Within r2SCAN+U+rVV10, MnWO₃(SeO₄) [P2₁/c] is found to have a theoretical density of 5.62 g/cm^3 and an energy relative to the most stable decomposition products of 59 meV/atom.

K₂CeCoO₄ [I4̄] was studied in r2SCAN+U, where its calculated bandgap equals 1.57 eV.

NpMn₂Ge₂ [I4/mmm] was studied in r2SCAN (remark: metallic, and in good metals electrons carry most of the heat), where its K/G equals 1.34, its P-wave velocity V_P equals 4.29 km s⁻¹, its shear wave velocity equals 2.63 km s⁻¹, its average sound velocity equals 2.90 km s⁻¹, its Debye temperature (Θ_D) equals 327 K and its minimum phonon thermal conductivity equals 0.76 W/(m·K).

CuBSe₂(101) covered by CoGe₂(111) was studied in r2SCAN+rVV10 (remark: this method failed a lab check: work of separation), where its work of separation equals 1.23 J m⁻².

Hf4AuGeN2 [P-6m2] was studied in r2SCAN (remark: metallic, and in good metals electrons carry most of the heat), where its electronic thermal conductivity from the Wiedemann–Franz law at 300 K equals 17 W/(m·K), its K/G equals 2.07, its P-wave velocity V_P equals 4.76 km s⁻¹, its shear wave velocity equals 2.58 km s⁻¹, its average sound velocity equals 2.87 km s⁻¹, its Debye temperature (Θ_D) equals 343 K and its minimum phonon thermal conductivity equals 0.89 W/(m·K).

PdS₂ [C2/m] was studied in r2SCAN+rVV10, where its layer height h from lowest to highest nucleus equals 1.52 Å, its centre-to-centre layer separation in the crystal equals 3.73 Å and its d_min (interlayer, atom to atom) equals 3.11 Å.

TaWO₄ [Cmmm] was studied in r2SCAN+U, where its K/G equals 3.02, its P-wave velocity V_P equals 5.86 km s⁻¹, its shear wave velocity equals 2.81 km s⁻¹, its average sound velocity equals 3.16 km s⁻¹, its Debye temperature (Θ_D) equals 410 K and its minimum phonon thermal conductivity equals 1.2 W/(m·K).

Measurements on CsO3Br (R3m) find a refractive index of 1.608 (hexagonal, at 589 nm, in the basal plane). CsO3Br [R3m] was studied in HSE06+BSE, where its binding energy of the lowest zero-momentum exciton equals 2.319 eV, its optical gap (lowest bright exciton) equals 3.863 eV and its refractive index n at 589 nm with electron-hole interaction equals 1.772.

Within r2SCAN+rVV10 with HSE06 band edges, the BaGeF₆(011̄2)/BeSiN₂(010) heterojunction is found to have a valence band discontinuity ΔE_v (positive if higher in the film) of -4.14 eV and a conduction band discontinuity ΔE_c (positive if higher in the film) of -2.09 eV.

InSn [P4/mmm] was studied in PBEsol, where its lowest Γ-point phonon frequency excluding acoustic modes (imaginary reported as negative) equals 26.21 cm-1.

amorphous (Al₂O₃)₀.₇₂₄(SiO₂)₀.₂₇₆ was studied in r2SCAN+rVV10 (remark: a learned potential made the glass), where its mass per unit volume equals 3.01 g/cm^3.

Within PBEsol, Na₂CaGeCl₆ [R3] (-0.75% biaxial strain in the (0001) plane) is found to have an average volume per atom of 25.1 Å³ per atom.